At the r²SCAN + spin-orbit coupling level, thorium(IV) selenide (ThSe$_{2}$) [Pnma] (remark: The undoped crystal's own electrons and holes change the coefficient by 10 μV/K or more up to 10¹⁸ per cm³ at 900 K, and the second set's often at heavier doping and lower temperature too. Those values hang on the gap, and on giving electrons and holes the same relaxation time. r2SCAN usually makes a gap too narrow. HSE06 gives these bands a gap of 1.03 eV) shows an undoped electrical conductivity over relaxation time along the a axis at 600 K of 0.0016 ×10¹⁸ per Ω m s, an undoped electrical conductivity over relaxation time along the a axis at 900 K of 0.042 ×10¹⁸ per Ω m s, a ratio of b-axis electrical conductivity to relaxation time at 600 K without doping of 0.0014 ×10¹⁸ per Ω m s, a ratio of b-axis electrical conductivity to relaxation time at 900 K without doping of 0.039 ×10¹⁸ per Ω m s, a σ$_{c}$/τ (undoped, 600 K) of 0.0019 ×10¹⁸ per Ω m s and a σ$_{c}$/τ (undoped, 900 K) of 0.046 ×10¹⁸ per Ω m s.

According to r²SCAN + spin-orbit coupling, Pd3Pb2S2 [R-3m] (remark: The undoped crystal's own electrons and holes change the coefficient by 10 μV/K or more up to 10²¹ per cm³ at 300 K, up to 10²¹ at 600 K and up to 10²¹ at 900 K, and the second set's often at heavier doping and lower temperature too. Those values, of which some even have their sign reversed, hang on the overlap, and on giving electrons and holes the same relaxation time. r2SCAN can close a real gap) has a σ/τ (undoped, 300 K) of 61 ×10¹⁸ per Ω m s, a σ/τ (undoped, 600 K) of 77 ×10¹⁸ per Ω m s and a σ/τ (undoped, 900 K) of 93 ×10¹⁸ per Ω m s.

According to r²SCAN + spin-orbit coupling, C$_{11}$H$_{9}$CuIN$_{3}$O [P$\bar{1}$] (remark: The undoped crystal's own electrons and holes change the coefficient by 10 μV/K or more up to 10¹⁹ per cm³ at 900 K, and the second set's often at heavier doping and lower temperature too. Those values, of which some even have their sign reversed, hang on the gap, and on giving electrons and holes the same relaxation time. r2SCAN usually makes a gap too narrow. HSE06 gives these bands a gap of 2.62 eV; The holes are so heavy that they may hop rather than move in bands, which the calculation assumes) has a σ/τ (undoped, 900 K) of 0.0011 ×10¹⁸ per Ω m s.

According to r²SCAN + spin-orbit coupling, tantalum tetratelluride (TaTe$_{4}$) [P4/mcc] (remark: The undoped crystal's own electrons and holes change the coefficient by 10 μV/K or more up to 10²¹ per cm³ at 300 K, up to 10²¹ at 600 K and up to 10²¹ at 900 K, and the second set's often at heavier doping and lower temperature too. Those values, of which some even have their sign reversed, hang on the overlap, and on giving electrons and holes the same relaxation time. r2SCAN can close a real gap. HSE06 gives these bands no gap) has a σ/τ (undoped, 300 K) of 110 ×10¹⁸ per Ω m s, a σ/τ (undoped, 600 K) of 110 ×10¹⁸ per Ω m s and a σ/τ (undoped, 900 K) of 110 ×10¹⁸ per Ω m s.

According to HSE06 + spin-orbit coupling, WNiP$_{2}$ [P6$_{3}$/mmc] has an undoped electrical conductivity over relaxation time along the a axis at 300 K of 210 ×10¹⁸ per Ω m s, an undoped electrical conductivity over relaxation time along the a axis at 600 K of 210 ×10¹⁸ per Ω m s, an undoped electrical conductivity over relaxation time along the a axis at 900 K of 210 ×10¹⁸ per Ω m s, a σ$_{c}$/τ (undoped, 300 K) of 250 ×10¹⁸ per Ω m s, a σ$_{c}$/τ (undoped, 600 K) of 250 ×10¹⁸ per Ω m s and a σ$_{c}$/τ (undoped, 900 K) of 250 ×10¹⁸ per Ω m s.

At the r²SCAN + spin-orbit coupling level, half-Heusler YAuPb (remark: The undoped crystal's own electrons and holes change the coefficient by 10 μV/K or more up to 10²⁰ per cm³ at 300 K, up to 10²⁰ at 600 K and up to 10²⁰ at 900 K, and the second set's often at heavier doping and lower temperature too. Those values, of which some even have their sign reversed, hang on the overlap, and on giving electrons and holes the same relaxation time. r2SCAN can close a real gap. HSE06 gives these bands no gap) shows a σ/τ (undoped, 300 K) of 9.0 ×10¹⁸ per Ω m s, a σ/τ (undoped, 600 K) of 13 ×10¹⁸ per Ω m s and a σ/τ (undoped, 900 K) of 18 ×10¹⁸ per Ω m s.

At the HSE06 + spin-orbit coupling level, MgBe$_{2}$As$_{2}$ [P$\bar{3}$m1] shows a σ/τ (undoped, 600 K) of 0.0011 ×10¹⁸ per Ω m s and a σ/τ (undoped, 900 K) of 0.031 ×10¹⁸ per Ω m s.

At the r²SCAN + spin-orbit coupling level, MgCuP [Pnma] (remark: The undoped crystal's own electrons and holes change the coefficient by 10 μV/K or more up to 10¹⁸ per cm³ at 300 K, up to 10¹⁹ at 600 K and up to 10²⁰ at 900 K, and the second set's often at heavier doping and lower temperature too. Those values, of which some even have their sign reversed, hang on the gap, and on giving electrons and holes the same relaxation time. r2SCAN usually makes a gap too narrow. HSE06 gives these bands a gap of 0.50 eV) shows an undoped electrical conductivity over relaxation time along the a axis at 300 K of 0.033 ×10¹⁸ per Ω m s, an undoped electrical conductivity over relaxation time along the a axis at 600 K of 0.66 ×10¹⁸ per Ω m s, an undoped electrical conductivity over relaxation time along the a axis at 900 K of 2.3 ×10¹⁸ per Ω m s, a ratio of b-axis electrical conductivity to relaxation time at 300 K without doping of 0.079 ×10¹⁸ per Ω m s, a ratio of b-axis electrical conductivity to relaxation time at 600 K without doping of 1.4 ×10¹⁸ per Ω m s and a ratio of b-axis electrical conductivity to relaxation time at 900 K without doping of 4.4 ×10¹⁸ per Ω m s.

At the HSE06 + spin-orbit coupling level, AlTi$_{4}$N$_{3}$ [P6$_{3}$/mmc] shows a σ/τ (undoped, 300 K) of 79 ×10¹⁸ per Ω m s, a σ/τ (undoped, 600 K) of 86 ×10¹⁸ per Ω m s and a σ/τ (undoped, 900 K) of 95 ×10¹⁸ per Ω m s.

According to r²SCAN + spin-orbit coupling, NaAlGe [P4/nmm] (remark: The undoped crystal's own electrons and holes change the coefficient by 10 μV/K or more up to 10²⁰ per cm³ at 300 K, up to 10²¹ at 600 K and up to 10²¹ at 900 K, and the second set's often at heavier doping and lower temperature too. Those values hang on the overlap, and on giving electrons and holes the same relaxation time. r2SCAN can close a real gap. HSE06 gives these bands no gap) has a σ/τ (undoped, 300 K) of 38 ×10¹⁸ per Ω m s, a σ/τ (undoped, 600 K) of 42 ×10¹⁸ per Ω m s and a σ/τ (undoped, 900 K) of 48 ×10¹⁸ per Ω m s.

According to r²SCAN + spin-orbit coupling, Nb$_{2}$PdS$_{6}$ [C2/m] (remark: The undoped crystal's own electrons and holes change the coefficient by 10 μV/K or more up to 10²⁰ per cm³ at 300 K, up to 10²⁰ at 600 K and up to 10²¹ at 900 K, and the second set's often at heavier doping and lower temperature too. Those values, of which some even have their sign reversed, hang on the overlap, and on giving electrons and holes the same relaxation time. r2SCAN can close a real gap. HSE06 gives these bands a gap of 0.01 eV) has an intrinsic electrical conductivity in the most conductive direction divided by the relaxation time at 300 K of 140 ×10¹⁸ per Ω m s, an intrinsic electrical conductivity in the most conductive direction divided by the relaxation time at 600 K of 140 ×10¹⁸ per Ω m s, an intrinsic electrical conductivity in the most conductive direction divided by the relaxation time at 900 K of 140 ×10¹⁸ per Ω m s, an electrical conductivity divided by relaxation time (undoped, second-best conducting axis, 300 K) of 19 ×10¹⁸ per Ω m s, an electrical conductivity divided by relaxation time (undoped, second-best conducting axis, 600 K) of 19 ×10¹⁸ per Ω m s and an electrical conductivity divided by relaxation time (undoped, second-best conducting axis, 900 K) of 19 ×10¹⁸ per Ω m s.

According to r²SCAN + spin-orbit coupling, AgMg$_{2}$InSe$_{4}$ [I$\bar{4}$2m] has an undoped electrical conductivity over relaxation time along the a axis at 900 K of 0.00027 ×10¹⁸ per Ω m s and a σ$_{c}$/τ (undoped, 900 K) of 0.00024 ×10¹⁸ per Ω m s.

According to HSE06 + spin-orbit coupling, YSiTe3 [P-31m] has a σ/τ (undoped, 600 K) of 6e-05 ×10¹⁸ per Ω m s and a σ/τ (undoped, 900 K) of 0.0056 ×10¹⁸ per Ω m s.

According to HSE06 + spin-orbit coupling, Ag$_{2}$HgGeSe$_{3}$S [Cm] has an intrinsic electrical conductivity in the most conductive direction divided by the relaxation time at 600 K of 0.0016 ×10¹⁸ per Ω m s, an intrinsic electrical conductivity in the most conductive direction divided by the relaxation time at 900 K of 0.046 ×10¹⁸ per Ω m s, an electrical conductivity divided by relaxation time (undoped, second-best conducting axis, 600 K) of 0.0011 ×10¹⁸ per Ω m s, an electrical conductivity divided by relaxation time (undoped, second-best conducting axis, 900 K) of 0.034 ×10¹⁸ per Ω m s, an electrical conductivity divided by relaxation time (undoped, third-best conducting axis, 600 K) of 0.00092 ×10¹⁸ per Ω m s and an electrical conductivity divided by relaxation time (undoped, third-best conducting axis, 900 K) of 0.028 ×10¹⁸ per Ω m s.

At the r²SCAN + spin-orbit coupling level, ordered Cd$_{0.2}$Zn$_{0.8}$Te [P3m1] shows an undoped electrical conductivity over relaxation time along the a axis at 600 K of 2.4e-05 ×10¹⁸ per Ω m s, an undoped electrical conductivity over relaxation time along the a axis at 900 K of 0.0020 ×10¹⁸ per Ω m s, a σ$_{c}$/τ (undoped, 600 K) of 1.4e-05 ×10¹⁸ per Ω m s and a σ$_{c}$/τ (undoped, 900 K) of 0.00088 ×10¹⁸ per Ω m s.

At the r²SCAN + spin-orbit coupling level, Ag8SF6 [R-3] (remark: The undoped crystal's own electrons and holes change the coefficient by 10 μV/K or more up to 10¹⁸ per cm³ at 300 K, up to 10²⁰ at 600 K and up to 10²⁰ at 900 K, and the second set's often at heavier doping and lower temperature too. Those values, of which some even have their sign reversed, hang on the gap, and on giving electrons and holes the same relaxation time. r2SCAN usually makes a gap too narrow. HSE06 gives these bands a gap of 1.08 eV) shows an undoped electrical conductivity over relaxation time along the a axis at 300 K of 0.0075 ×10¹⁸ per Ω m s, an undoped electrical conductivity over relaxation time along the a axis at 600 K of 0.41 ×10¹⁸ per Ω m s, an undoped electrical conductivity over relaxation time along the a axis at 900 K of 1.8 ×10¹⁸ per Ω m s, a σ$_{c}$/τ (undoped, 300 K) of 0.0070 ×10¹⁸ per Ω m s, a σ$_{c}$/τ (undoped, 600 K) of 0.39 ×10¹⁸ per Ω m s and a σ$_{c}$/τ (undoped, 900 K) of 1.8 ×10¹⁸ per Ω m s.

At the HSE06 + spin-orbit coupling level, Sr$_{4}$SbAsO [I4mm] shows an undoped electrical conductivity over relaxation time along the a axis at 900 K of 0.00033 ×10¹⁸ per Ω m s and a σ$_{c}$/τ (undoped, 900 K) of 6.1e-05 ×10¹⁸ per Ω m s.

According to r²SCAN + spin-orbit coupling, WH [P63/mmc] (remark: The undoped crystal's own electrons and holes change the coefficient by 10 μV/K or more up to 10²¹ per cm³ at 300 K, up to 10²¹ at 600 K and up to 10²¹ at 900 K, and the second set's often at heavier doping and lower temperature too. Those values hang on the overlap, and on giving electrons and holes the same relaxation time. r2SCAN can close a real gap) has an undoped electrical conductivity over relaxation time along the a axis at 300 K of 210 ×10¹⁸ per Ω m s, an undoped electrical conductivity over relaxation time along the a axis at 600 K of 220 ×10¹⁸ per Ω m s, an undoped electrical conductivity over relaxation time along the a axis at 900 K of 220 ×10¹⁸ per Ω m s, a σ$_{c}$/τ (undoped, 300 K) of 680 ×10¹⁸ per Ω m s, a σ$_{c}$/τ (undoped, 600 K) of 700 ×10¹⁸ per Ω m s and a σ$_{c}$/τ (undoped, 900 K) of 710 ×10¹⁸ per Ω m s.

According to r²SCAN + spin-orbit coupling, MoNiP$_{8}$ [P$\bar{3}$1c] (remark: The undoped crystal's own electrons and holes change the coefficient by 10 μV/K or more up to 10²¹ per cm³ at 300 K, up to 10²¹ at 600 K and up to 10²¹ at 900 K, and the second set's often at heavier doping and lower temperature too. Those values hang on the overlap, and on giving electrons and holes the same relaxation time. r2SCAN can close a real gap. HSE06 gives these bands no gap) has a σ/τ (undoped, 300 K) of 38 ×10¹⁸ per Ω m s, a σ/τ (undoped, 600 K) of 48 ×10¹⁸ per Ω m s and a σ/τ (undoped, 900 K) of 59 ×10¹⁸ per Ω m s.

According to r²SCAN + spin-orbit coupling, Cu2ZrTeSeS [C2/m] (remark: The undoped crystal's own electrons and holes change the coefficient by 10 μV/K or more up to 10¹⁹ per cm³ at 600 K and up to 10¹⁹ at 900 K, and the second set's often at heavier doping and lower temperature too. Those values hang on the gap, and on giving electrons and holes the same relaxation time. r2SCAN usually makes a gap too narrow. HSE06 gives these bands a gap of 0.70 eV) has an intrinsic electrical conductivity in the most conductive direction divided by the relaxation time at 300 K of 0.019 ×10¹⁸ per Ω m s, an intrinsic electrical conductivity in the most conductive direction divided by the relaxation time at 600 K of 0.83 ×10¹⁸ per Ω m s, an intrinsic electrical conductivity in the most conductive direction divided by the relaxation time at 900 K of 3.5 ×10¹⁸ per Ω m s, an electrical conductivity divided by relaxation time (undoped, second-best conducting axis, 300 K) of 0.0043 ×10¹⁸ per Ω m s, an electrical conductivity divided by relaxation time (undoped, second-best conducting axis, 600 K) of 0.19 ×10¹⁸ per Ω m s and an electrical conductivity divided by relaxation time (undoped, second-best conducting axis, 900 K) of 0.81 ×10¹⁸ per Ω m s.

According to r²SCAN + spin-orbit coupling, BaInGeF [P4/nmm] (remark: The undoped crystal's own electrons and holes change the coefficient by 10 μV/K or more up to 10²⁰ per cm³ at 300 K, up to 10²¹ at 600 K and up to 10²¹ at 900 K, and the second set's often at heavier doping and lower temperature too. Those values, of which some even have their sign reversed, hang on the overlap, and on giving electrons and holes the same relaxation time. r2SCAN can close a real gap. HSE06 gives these bands no gap) has an undoped electrical conductivity over relaxation time along the a axis at 300 K of 150 ×10¹⁸ per Ω m s, an undoped electrical conductivity over relaxation time along the a axis at 600 K of 160 ×10¹⁸ per Ω m s and an undoped electrical conductivity over relaxation time along the a axis at 900 K of 170 ×10¹⁸ per Ω m s.

At the HSE06 + spin-orbit coupling level, CuCd2GaS4 [Cm] shows an intrinsic electrical conductivity in the most conductive direction divided by the relaxation time at 600 K of 0.00013 ×10¹⁸ per Ω m s, an intrinsic electrical conductivity in the most conductive direction divided by the relaxation time at 900 K of 0.0095 ×10¹⁸ per Ω m s, an electrical conductivity divided by relaxation time (undoped, second-best conducting axis, 600 K) of 8.6e-05 ×10¹⁸ per Ω m s, an electrical conductivity divided by relaxation time (undoped, second-best conducting axis, 900 K) of 0.0061 ×10¹⁸ per Ω m s, an electrical conductivity divided by relaxation time (undoped, third-best conducting axis, 600 K) of 6.5e-05 ×10¹⁸ per Ω m s and an electrical conductivity divided by relaxation time (undoped, third-best conducting axis, 900 K) of 0.0046 ×10¹⁸ per Ω m s.

At the HSE06 + spin-orbit coupling level, AuGeAs [C2] shows an intrinsic electrical conductivity in the most conductive direction divided by the relaxation time at 300 K of 0.00049 ×10¹⁸ per Ω m s, an intrinsic electrical conductivity in the most conductive direction divided by the relaxation time at 600 K of 0.15 ×10¹⁸ per Ω m s, an intrinsic electrical conductivity in the most conductive direction divided by the relaxation time at 900 K of 1.4 ×10¹⁸ per Ω m s, an electrical conductivity divided by relaxation time (undoped, second-best conducting axis, 300 K) of 0.00033 ×10¹⁸ per Ω m s, an electrical conductivity divided by relaxation time (undoped, second-best conducting axis, 600 K) of 0.087 ×10¹⁸ per Ω m s and an electrical conductivity divided by relaxation time (undoped, second-best conducting axis, 900 K) of 0.81 ×10¹⁸ per Ω m s.

At the r²SCAN + spin-orbit coupling level, barium monogermanide (BaGe) [Cmcm] (remark: The undoped crystal's own electrons and holes change the coefficient by 10 μV/K or more up to 10²⁰ per cm³ at 300 K, up to 10²¹ at 600 K and up to 10²¹ at 900 K, and the second set's often at heavier doping and lower temperature too. Those values, of which some even have their sign reversed, hang on the overlap, and on giving electrons and holes the same relaxation time. r2SCAN can close a real gap. HSE06 gives these bands no gap) shows an undoped electrical conductivity over relaxation time along the a axis at 300 K of 63 ×10¹⁸ per Ω m s, an undoped electrical conductivity over relaxation time along the a axis at 600 K of 64 ×10¹⁸ per Ω m s, an undoped electrical conductivity over relaxation time along the a axis at 900 K of 66 ×10¹⁸ per Ω m s, a ratio of b-axis electrical conductivity to relaxation time at 300 K without doping of 14 ×10¹⁸ per Ω m s, a ratio of b-axis electrical conductivity to relaxation time at 600 K without doping of 16 ×10¹⁸ per Ω m s and a ratio of b-axis electrical conductivity to relaxation time at 900 K without doping of 18 ×10¹⁸ per Ω m s.

At the HSE06 + spin-orbit coupling level, CuScHfSe4 [Imma] shows a σ/τ (undoped, 300 K) of 0.00010 ×10¹⁸ per Ω m s, a σ/τ (undoped, 600 K) of 0.029 ×10¹⁸ per Ω m s and a σ/τ (undoped, 900 K) of 0.24 ×10¹⁸ per Ω m s.

According to HSE06 + spin-orbit coupling, β-BaZn$_{2}$P$_{2}$ has an undoped electrical conductivity over relaxation time along the a axis at 300 K of 3.9e-05 ×10¹⁸ per Ω m s, an undoped electrical conductivity over relaxation time along the a axis at 600 K of 0.020 ×10¹⁸ per Ω m s, an undoped electrical conductivity over relaxation time along the a axis at 900 K of 0.23 ×10¹⁸ per Ω m s, a σ$_{c}$/τ (undoped, 300 K) of 4.1e-05 ×10¹⁸ per Ω m s, a σ$_{c}$/τ (undoped, 600 K) of 0.017 ×10¹⁸ per Ω m s and a σ$_{c}$/τ (undoped, 900 K) of 0.15 ×10¹⁸ per Ω m s.

At the r²SCAN + spin-orbit coupling level, ordered Hf$_{0.5}$Ti$_{0.5}$Se$_{2}$ [P2/m] (remark: The undoped crystal's own electrons and holes change the coefficient by 10 μV/K or more up to 10¹⁹ per cm³ at 300 K, up to 10²⁰ at 600 K and up to 10²⁰ at 900 K, and the second set's often at heavier doping and lower temperature too. Those values hang on the overlap, and on giving electrons and holes the same relaxation time. r2SCAN can close a real gap. HSE06 gives these bands a gap of 0.27 eV) shows a σ/τ (undoped, 300 K) of 4.7 ×10¹⁸ per Ω m s, a σ/τ (undoped, 600 K) of 9.9 ×10¹⁸ per Ω m s and a σ/τ (undoped, 900 K) of 17 ×10¹⁸ per Ω m s.

According to r²SCAN + spin-orbit coupling, AgAuGa$_{2}$Te$_{4}$ [I$\bar{4}$] (remark: The undoped crystal's own electrons and holes change the coefficient by 10 μV/K or more up to 10¹⁸ per cm³ at 300 K, up to 10¹⁹ at 600 K and up to 10¹⁹ at 900 K, and the second set's often at heavier doping and lower temperature too. Those values, of which some even have their sign reversed, hang on the gap, and on giving electrons and holes the same relaxation time. r2SCAN usually makes a gap too narrow. HSE06 gives these bands a gap of 0.58 eV) has an undoped electrical conductivity over relaxation time along the a axis at 300 K of 0.031 ×10¹⁸ per Ω m s, an undoped electrical conductivity over relaxation time along the a axis at 600 K of 0.34 ×10¹⁸ per Ω m s, an undoped electrical conductivity over relaxation time along the a axis at 900 K of 0.95 ×10¹⁸ per Ω m s, a σ$_{c}$/τ (undoped, 300 K) of 0.048 ×10¹⁸ per Ω m s, a σ$_{c}$/τ (undoped, 600 K) of 0.45 ×10¹⁸ per Ω m s and a σ$_{c}$/τ (undoped, 900 K) of 1.2 ×10¹⁸ per Ω m s.

According to HSE06 + spin-orbit coupling, CuBe$_{2}$GaTe$_{4}$ [I$\bar{4}$2m] has a σ/τ (undoped, 900 K) of 0.00068 ×10¹⁸ per Ω m s.

According to HSE06 + spin-orbit coupling, Cs$_{2}$Te$_{2}$ [Pbam] has an undoped electrical conductivity over relaxation time along the a axis at 900 K of 0.00012 ×10¹⁸ per Ω m s, a ratio of b-axis electrical conductivity to relaxation time at 900 K without doping of 0.00013 ×10¹⁸ per Ω m s and a σ$_{c}$/τ (undoped, 900 K) of 0.00023 ×10¹⁸ per Ω m s.

At the HSE06 + spin-orbit coupling level, CaMg$_{2}$SbAs [P3m1] shows a σ/τ (undoped, 900 K) of 0.0022 ×10¹⁸ per Ω m s.

At the r²SCAN + spin-orbit coupling level, SrRh$_{2}$(P$_{2}$O$_{7}$)$_{2}$ [P$\bar{1}$] shows a σ/τ (undoped, 900 K) of 0.00014 ×10¹⁸ per Ω m s.